DFT results

Fe2Co4GaSi (space group R-3m); r2SCAN; mean Bader basin volume (Fe): 10.2 Å³; mean Bader basin volume (Co): 11.4 Å³; mean Bader basin volume (Ga): 11.6 Å³; mean Bader basin volume (Si): 11.7 Å³
Cu6GeTaS8 (space group P63mc); r2SCAN; mean Bader basin volume (Cu): 13.6 Å³; mean Bader basin volume (Ge): 13.6 Å³; mean Bader basin volume (Ta): 12.7 Å³; mean Bader basin volume (S): 24.4 Å³
CaSc2Ga4 (space group Immm); r2SCAN; mean Bader basin volume (Ca): 14.0 Å³; mean Bader basin volume (Sc): 13.2 Å³; mean Bader basin volume (Ga): 26.3 Å³
NiRh4Al5 (space group P4/mmm); r2SCAN; mean Bader basin volume (Ni): 17.3 Å³; mean Bader basin volume (Rh): 21.5 Å³; mean Bader basin volume (Al): 5.2 Å³
Cd(BF4)2 (space group C2/c); r2SCAN; mean Bader basin volume (Cd): 13.6 Å³; mean Bader basin volume (B): 1.0 Å³; mean Bader basin volume (F): 14.5 Å³
TmSnGe (space group Cmcm); r2SCAN; mean Bader basin volume (Tm): 16.5 Å³; mean Bader basin volume (Sn): 27.0 Å³; mean Bader basin volume (Ge): 25.0 Å³
Sc8PtZn2 (space group C2/m); r2SCAN; mean Bader basin volume (Sc): 15.1 Å³; mean Bader basin volume (Pt): 41.8 Å³; mean Bader basin volume (Zn): 35.3 Å³
half-Heusler FeTiTe; r2SCAN; mean Bader basin volume (Fe): 14.3 Å³; mean Bader basin volume (Ti): 10.8 Å³; mean Bader basin volume (Te): 24.8 Å³
ScNiZn2 (space group Cmcm); r2SCAN; mean Bader basin volume (Sc): 11.4 Å³; mean Bader basin volume (Ni): 16.0 Å³; mean Bader basin volume (Zn): 16.4 Å³
NaZn2(SeO3)2(OH) (space group Pnma); r2SCAN; mean Bader basin volume (Na): 8.9 Å³; mean Bader basin volume (Zn): 8.9 Å³; mean Bader basin volume (H): 3.1 Å³; mean Bader basin volume (Se): 16.2 Å³; mean Bader basin volume (O): 15.0 Å³
C9H5O5Re (space group P-1); r2SCAN+rVV10; mean Bader basin volume (Re): 16.4 Å³; mean Bader basin volume (H): 5.0 Å³; mean Bader basin volume (C): 10.1 Å³; mean Bader basin volume (O): 18.4 Å³
Sr11InP9 (space group Iba2); r2SCAN+rVV10; mean Bader basin volume (Sr): 19.9 Å³; mean Bader basin volume (In): 21.5 Å³; mean Bader basin volume (P): 36.4 Å³